Computed values

At the PET-OMat-S (machine-learned potential) level, Mn₃Ni in #221 shows a unit-cell volume (4 atoms) of 45.16 Å³. According to DFT-PBEsol, BaSO₃ in #11 has a unit-cell volume (Z = 2) of 159.1 Å³ and a volume per atom of 15.91 Å³. At the PET-OMat-S (machine-learned potential) level, TiFeO₄ in #21 shows a unit-cell volume (12 atoms) of 140.0 Å³. At the DFT-PBEsol level, SnHg₃Se₄ in #121 shows a unit-cell volume (16 atoms) of 491.9 Å³. According to PET-OMAD-S+D3(BJ) (machine-learned potential), Cd₃Mg₂STe₄ in #160 has a unit-cell volume (hexagonal axes) of 916.4 Å³ and a number of atoms in the cell of 30. According to DFT-HSE06, PbCu₂SiS₄ in #121 has a unit-cell volume of 321.9 Å³ and a number of atoms in the cell of 16. At the DFT-r2SCAN level, MgAgZn in #63 shows a unit-cell volume of 212.2 Å³ and a number of atoms in the cell of 12. At the EAM (force field) level, PtNi3Cu2Al4 in P3m1 shows a unit-cell volume of 148.2 Å³, a number of atoms in the cell of 10 and a volume per atom of 14.82 Å³. At the MACE-MPA-0 (machine-learned potential) level, SnSiGe2 in Fmm2 shows a unit-cell volume (16 atoms) of 332.8 Å³. According to HSEsol, TlMnIBr2 in Pnma has a unit-cell volume (Z = 4) of 609.8 Å³. At the SevenNet-0 (machine-learned potential) level, GeZnTe₂ in #166 shows a unit-cell volume (hexagonal axes, Z = 3) of 307.3 Å³. According to DFT-HSE06, Cs₂NaAsF₆ in #225 has a unit-cell volume (Z = 4) of 716.7 Å³ and a volume per atom of 17.92 Å³. At the DFT-r2SCAN level, PtTiAl₃ in #156 shows a unit-cell volume (5 atoms) of 85.91 Å³ and a volume per atom of 17.18 Å³. According to AM05, AlPd₂Ga in #63 has a unit-cell volume (16 atoms) of 226.4 Å³. At the DFT-PBEsol level, In₅PAs₄ in #8 shows a unit-cell volume of 552.2 Å³ and a number of formula units Z of 2. According to SevenNet-0 (machine-learned potential), Hf2GeSi3 in C2 has a unit-cell volume of 197.8 Å³ and a number of atoms in the cell of 12. According to DFT-PBEsol, InGa5N6 in Cm has a unit-cell volume of 287.9 Å³ and a number of formula units Z of 2. At the DFT-r2SCAN level, ScIrGe in #189 shows a unit-cell volume of 147.6 Å³ and a number of atoms in the cell of 9. At the DFT-HSE06 level, Y₂OsNiSi₂Ge₂ in #6 shows a unit-cell volume (Z = 1) of 142.1 Å³. According to r²SCAN+U, MnCrO₃(OH) in #6 has a unit-cell volume (Z = 1) of 59.08 Å³. According to MACE-MPA-0 (machine-learned potential), Mg₃ZnO₄ in #6 has a unit-cell volume (8 atoms) of 97.42 Å³. According to DFT-r2SCAN, L12 ScIn₃ has a unit-cell volume (4 atoms) of 90.60 Å³. According to HSE06+D3, C₁₄H₁₂F₄I₂N₂ in #14 has a unit-cell volume (68 atoms) of 814.0 Å³. According to DFT-r2SCAN, SrHg2Ga2 in P4/nmm has a unit-cell volume (10 atoms) of 237.6 Å³ and a volume per atom of 23.76 Å³.